First-principles data

Boltzmann transport at a constant relaxation time (r2SCAN's bands fitted to HSE06's, with spin-orbit coupling) gives ZrTeS in P21/m (temperature: 600, bands: hse06) an intrinsic (undoped) thermoelectric power at 600 K of 71 μV K⁻¹.